Simulation summary

We ran r2SCAN on tetragonal Ta$_5$As$_4$ (I4/m) and found that its unit cell volume is 333.4 Å³ and its number of atoms in the cell is 18.

We ran r2SCAN on rhombohedral ZrPbBa$_3$S$_6$ (R$\bar{3}$c) and found that its unit cell volume (hexagonal axes, 66 atoms) is 1849 Å³ and its volume per atom is 28.02 Å³.

When Ta3Mn7FeAl (P3m1) is calculated with r2SCAN, the unit cell volume is 162.6 Å³ and the number of formula units Z is 1.

When monoclinic ZnCa$_2$Ge (P2$_1$/m) is calculated with BEEF-vdW, the conventional cell volume (8 atoms) is 207.1 Å³.

When Cs3Rb4Ba2Ni (C2/m) is calculated with r2SCAN, the cell volume V is 3410 Å³ and the number of formula units Z is 4.

When hexagonal KSe (P$\bar{6}$2m) is calculated with r2SCAN, the unit cell volume (12 atoms) is 417.4 Å³.

When Ti2InC (P63/mmc) is calculated with HSEsol, the unit-cell volume (Z = 2) is 115.9 Å³.

When CoWF6 (R-3) is calculated with r²SCAN+U, the cell volume (hexagonal axes, 24 atoms) is 317.8 Å³.

When trigonal PdF$_3$ (P321) is calculated with r2SCAN, the volume of the conventional unit cell (12 atoms) is 170.8 Å³.

We ran MS-PBEl on trigonal Al$_5$PtAgRh (P3m1) and found that its cell volume (8 atoms) is 127.0 Å³.

When monoclinic ordered CaGa$_{1.5}$Al$_{0.5}$ (Cm) is calculated with HSE12, the cell volume V (12 atoms) is 258.7 Å³.

We ran r2SCAN on CuGe2As3 (Cc) and found that its cell volume (24 atoms) is 527.0 Å³.

When cubic ordered Mg$_{0.25}$Zn$_{0.75}$Se (P$\bar{4}$3m) is calculated with HISS+SOC, the conventional cell volume is 188.4 Å³ and the number of atoms in the cell is 8.

When rhombohedral MoCrO$_3$ (R3c) is calculated with r²SCAN+U, the unit cell volume (hexagonal axes) is 325.5 Å³ and the number of atoms in the cell is 30.

When C15 Ni$_2$Ca is calculated with LDA, the unit cell volume is 338.2 Å³ and the number of atoms in the cell is 24.

When La12SnGe4S28 (P1) is calculated with r2SCAN, the cell volume (Z = 1) is 1099 Å³.

When rhombohedral ordered In$_{0.5}$Ga$_{0.5}$S (R3m) is calculated with SevenNet-0+D3(BJ) (machine-learned potential), the unit-cell volume (hexagonal axes, 12 atoms) is 285.0 Å³.

We ran AM05 on orthorhombic CdCaSi (Cmcm) and found that its volume of the conventional unit cell (Z = 4) is 267.1 Å³ and its volume per atom is 22.26 Å³.

When cubic ZnMn (Pm$\bar{3}$m) is calculated with SevenNet-0 (machine-learned potential), the unit cell volume is 27.27 Å³ and the number of atoms in the cell is 2.

We ran PBEsol on MgHfP2 (R-3m) and found that its volume of the conventional unit cell (hexagonal axes, 12 atoms) is 219.1 Å³.

We ran r²SCAN+rVV10 on tetragonal BaNaP (P4/nmm) and found that its unit cell volume (Z = 2) is 168.1 Å³ and its volume per atom is 28.02 Å³.

We ran r2SCAN on tetragonal ScB$_4$N$_5$ (I$\bar{4}$) and found that its unit cell volume (20 atoms) is 143.7 Å³.

When Nb5Mo4Al (P4/mmm) is calculated with r2SCAN, the cell volume V (Z = 1) is 167.4 Å³.

When VWS2Se2 (P3m1) is calculated with LDA (remark: doubtful), the unit-cell volume (6 atoms) is 105.8 Å³.

When InGa5As6 (Cm) is calculated with PET-MAD-S 1.6+D3(BJ) (machine-learned potential), the conventional cell volume (24 atoms) is 560.0 Å³.

When rhombohedral GaBi$_2$AsTe$_6$ (R$\bar{3}$) is calculated with r²SCAN+rVV10, the cell volume (hexagonal axes, 60 atoms) is 2025 Å³.

When tetragonal Pb$_2$Cs$_3$I$_2$Br$_5$ (I4/mmm) is calculated with r²SCAN+rVV10, the conventional cell volume (24 atoms) is 1048 Å³ and the volume per atom is 43.65 Å³.

When trigonal WIn$_2$O$_6$ (P$\bar{3}$1m) is calculated with HSE12+SOC, the unit cell volume is 104.9 Å³ and the number of atoms in the cell is 9.

When Hf4Fe4Ge7 (I4/mmm) is calculated with r2SCAN, the unit cell volume (60 atoms) is 921.0 Å³.

When B2 ZnEr (Pm-3m) is calculated with r2SCAN, the unit cell volume (Z = 1) is 43.62 Å³.

We ran PET-OMAD-S (machine-learned potential) on tetragonal Cu$_8$Ir (I4/mmm) and found that its conventional cell volume is 210.3 Å³ and its number of formula units Z is 2.

When monoclinic RuO$_4$ (C2/c) is calculated with HSE06+D3, the cell volume V (20 atoms) is 327.6 Å³.